DFT results

Crystal & Symmetry & Functional & Result \\
\hline
vanadium tungsten silicide V₂WSi₆ & C222, no. 21 & r²SCAN & bare plasma frequency ω_pl 2.30 eV; rms band velocity at the Fermi level 2.72 ×10⁵ m/s; ρ_0 × λ 30.2 ×10⁻¹⁶ Ω m²; smallest principal plasma frequency 1.76 eV; plasma frequency along the direction where it is highest 3.11 eV; ρ_0λ along the best axis 19.6 ×10⁻¹⁶ Ω m² \\
Ce-Cu-Ga compound CeCuGa₃ & I4mm, no. 107 & r²SCAN & bare plasma frequency ω_pl 3.75 eV; rms band velocity at the Fermi level 5.01 ×10⁵ m/s; ρ_0 × λ 19.4 ×10⁻¹⁶ Ω m²; smallest principal plasma frequency 3.19 eV; plasma frequency along the direction where it is highest 4.01 eV; ρ_0λ along the best axis 17.3 ×10⁻¹⁶ Ω m² \\
Au₃GeBi & Imma, no. 74 & r²SCAN & bare plasma frequency ω_pl 5.44 eV; rms band velocity at the Fermi level 8.86 ×10⁵ m/s; ρ_0 × λ 15.5 ×10⁻¹⁶ Ω m²; smallest principal plasma frequency 3.41 eV; plasma frequency along the direction where it is highest 6.27 eV; ρ_0λ along the best axis 11.9 ×10⁻¹⁶ Ω m² \\
La-Y-Ir-Al compound LaYIr₂Al & Imm2, no. 44 & r²SCAN & bare plasma frequency ω_pl 2.73 eV; rms band velocity at the Fermi level 3.59 ×10⁵ m/s; ρ_0 × λ 27.5 ×10⁻¹⁶ Ω m²; smallest principal plasma frequency 1.80 eV; plasma frequency along the direction where it is highest 3.98 eV; ρ_0λ along the best axis 15.5 ×10⁻¹⁶ Ω m² \\
Th-Hg-Cd compound ThHg₂Cd & Fm3̄m, no. 225 & r²SCAN & bare plasma frequency ω_pl 4.72 eV; rms band velocity at the Fermi level 7.47 ×10⁵ m/s; ρ_0 × λ 17.3 ×10⁻¹⁶ Ω m² \\
lanthanum bismuth selenide La₆BiSe₅ & C2/m, no. 12 & r2SCAN+rVV10 & bare plasma frequency ω_pl 3.38 eV; rms band velocity at the Fermi level 4.91 ×10⁵ m/s; ρ_0 × λ 22.1 ×10⁻¹⁶ Ω m²; smallest principal plasma frequency 3.12 eV; plasma frequency along the direction where it is highest 3.56 eV; ρ_0λ along the best axis 20.6 ×10⁻¹⁶ Ω m² \\
Ag4Au2Ga & P-1 & r²SCAN & bare plasma frequency ω_pl 6.39 eV; rms band velocity at the Fermi level 9.72 ×10⁵ m/s; ρ_0 × λ 12.3 ×10⁻¹⁶ Ω m²; smallest principal plasma frequency 6.17 eV; plasma frequency along the direction where it is highest 6.51 eV; ρ_0λ along the best axis 11.6 ×10⁻¹⁶ Ω m² \\
silver aluminum telluride Ag₂AlTe₃ & Cc, no. 9 & r2SCAN+rVV10 & bare plasma frequency ω_pl 2.26 eV; rms band velocity at the Fermi level 3.39 ×10⁵ m/s; ρ_0 × λ 34.9 ×10⁻¹⁶ Ω m²; smallest principal plasma frequency 1.95 eV; plasma frequency along the direction where it is highest 2.63 eV; ρ_0λ along the best axis 25.0 ×10⁻¹⁶ Ω m² \\
ThCo2SiC & Cmcm & r²SCAN & bare plasma frequency ω_pl 2.06 eV; rms band velocity at the Fermi level 1.99 ×10⁵ m/s; ρ_0 × λ 25.6 ×10⁻¹⁶ Ω m²; smallest principal plasma frequency 1.87 eV; plasma frequency along the direction where it is highest 2.34 eV; ρ_0λ along the best axis 21.9 ×10⁻¹⁶ Ω m² \\
Ba2SnTaO6 & I4/m & r²SCAN & bare plasma frequency ω_pl 2.81 eV; rms band velocity at the Fermi level 4.65 ×10⁵ m/s; ρ_0 × λ 29.5 ×10⁻¹⁶ Ω m²; smallest principal plasma frequency 2.79 eV; plasma frequency along the direction where it is highest 2.85 eV; ρ_0λ along the best axis 28.1 ×10⁻¹⁶ Ω m² \\
La2TiPt4Sn3 & P-4m2 & r²SCAN & bare plasma frequency ω_pl 3.02 eV; rms band velocity at the Fermi level 3.62 ×10⁵ m/s; ρ_0 × λ 22.6 ×10⁻¹⁶ Ω m²; smallest principal plasma frequency 1.03 eV; plasma frequency along the direction where it is highest 3.62 eV; ρ_0λ along the best axis 15.9 ×10⁻¹⁶ Ω m² \\
BaYZn4 & P6/mmm & r²SCAN & bare plasma frequency ω_pl 3.12 eV; rms band velocity at the Fermi level 3.58 ×10⁵ m/s; ρ_0 × λ 24.3 ×10⁻¹⁶ Ω m²; smallest principal plasma frequency 1.42 eV; plasma frequency along the direction where it is highest 3.69 eV; ρ_0λ along the best axis 18.3 ×10⁻¹⁶ Ω m² \\
Pt6GaSi & I-42m & r²SCAN & bare plasma frequency ω_pl 3.49 eV; rms band velocity at the Fermi level 3.55 ×10⁵ m/s; ρ_0 × λ 15.3 ×10⁻¹⁶ Ω m²; smallest principal plasma frequency 3.19 eV; plasma frequency along the direction where it is highest 3.63 eV; ρ_0λ along the best axis 14.2 ×10⁻¹⁶ Ω m² \\
V-Mo-Pt compound VMoPt₂ & P4/mmm, no. 123 & r²SCAN & bare plasma frequency ω_pl 4.91 eV; rms band velocity at the Fermi level 4.40 ×10⁵ m/s; ρ_0 × λ 10.6 ×10⁻¹⁶ Ω m²; smallest principal plasma frequency 4.61 eV; plasma frequency along the direction where it is highest 5.46 eV; ρ_0λ along the best axis 9.71 ×10⁻¹⁶ Ω m² \\
osmium germanide OsGe₂ & C2/m, no. 12 & r²SCAN & bare plasma frequency ω_pl 0.77 eV; rms band velocity at the Fermi level 2.00 ×10⁵ m/s; ρ_0 × λ 185 ×10⁻¹⁶ Ω m²; smallest principal plasma frequency 0.47 eV; plasma frequency along the direction where it is highest 1.07 eV; ρ_0λ along the best axis 106 ×10⁻¹⁶ Ω m² \\
Hf2Rh3Ir3 & Pmmm & r²SCAN & bare plasma frequency ω_pl 5.72 eV; rms band velocity at the Fermi level 5.27 ×10⁵ m/s; ρ_0 × λ 8.68 ×10⁻¹⁶ Ω m²; smallest principal plasma frequency 5.59 eV; plasma frequency along the direction where it is highest 5.84 eV; ρ_0λ along the best axis 8.44 ×10⁻¹⁶ Ω m² \\
YbNi2Zn3 & P6/mmm & r²SCAN & bare plasma frequency ω_pl 4.91 eV; rms band velocity at the Fermi level 4.80 ×10⁵ m/s; ρ_0 × λ 10.6 ×10⁻¹⁶ Ω m²; smallest principal plasma frequency 3.94 eV; plasma frequency along the direction where it is highest 6.42 eV; ρ_0λ along the best axis 6.42 ×10⁻¹⁶ Ω m² \\
scandium palladium telluride Sc₆PdTe₂ & P6̄2m, no. 189 & r²SCAN & bare plasma frequency ω_pl 2.11 eV; rms band velocity at the Fermi level 1.96 ×10⁵ m/s; ρ_0 × λ 24.7 ×10⁻¹⁶ Ω m²; smallest principal plasma frequency 1.23 eV; plasma frequency along the direction where it is highest 3.22 eV; ρ_0λ along the best axis 11.6 ×10⁻¹⁶ Ω m² \\
Ag₆(PF₆)F₆ & R3̄, no. 148 & r²SCAN & bare plasma frequency ω_pl 0.44 eV; rms band velocity at the Fermi level 0.58 ×10⁵ m/s; ρ_0 × λ 158 ×10⁻¹⁶ Ω m²; smallest principal plasma frequency 0.26 eV; plasma frequency along the direction where it is highest 0.50 eV; ρ_0λ along the best axis 122 ×10⁻¹⁶ Ω m² \\
Y-In compound Y₇In & Fm3̄m, no. 225 & r²SCAN & bare plasma frequency ω_pl 2.14 eV; rms band velocity at the Fermi level 3.19 ×10⁵ m/s; ρ_0 × λ 35.0 ×10⁻¹⁶ Ω m² \\
potassium europium fluoride KEu₂F₈ & C2/m, no. 12 & r²SCAN & bare plasma frequency ω_pl 0.46 eV; rms band velocity at the Fermi level 0.34 ×10⁵ m/s; ρ_0 × λ 87.2 ×10⁻¹⁶ Ω m²; smallest principal plasma frequency 0.21 eV; plasma frequency along the direction where it is highest 0.69 eV; ρ_0λ along the best axis 40.7 ×10⁻¹⁶ Ω m² \\
Ti6MnCu & I4/mmm & r²SCAN & bare plasma frequency ω_pl 2.31 eV; rms band velocity at the Fermi level 1.93 ×10⁵ m/s; ρ_0 × λ 20.1 ×10⁻¹⁶ Ω m²; smallest principal plasma frequency 1.90 eV; plasma frequency along the direction where it is highest 2.49 eV; ρ_0λ along the best axis 17.5 ×10⁻¹⁶ Ω m² \\
Mg-Zr-Au compound MgZrAu₆ & C2/m, no. 12 & r²SCAN & bare plasma frequency ω_pl 4.22 eV; rms band velocity at the Fermi level 6.19 ×10⁵ m/s; ρ_0 × λ 18.2 ×10⁻¹⁶ Ω m²; smallest principal plasma frequency 3.55 eV; plasma frequency along the direction where it is highest 4.87 eV; ρ_0λ along the best axis 14.2 ×10⁻¹⁶ Ω m² \\
barium iridium germanide BaIr₃Ge₂ & P6/mmm, no. 191 & r²SCAN & bare plasma frequency ω_pl 5.03 eV; rms band velocity at the Fermi level 7.47 ×10⁵ m/s; ρ_0 × λ 16.1 ×10⁻¹⁶ Ω m²; smallest principal plasma frequency 2.87 eV; plasma frequency along the direction where it is highest 7.71 eV; ρ_0λ along the best axis 7.60 ×10⁻¹⁶ Ω m² \\